{"compound": "EuHCl", "space_group": "P4/nmm", "method": "PBEsol", "energy to promote an f electron to empty band states (Hubbard-I limit) [eV]": 2.3}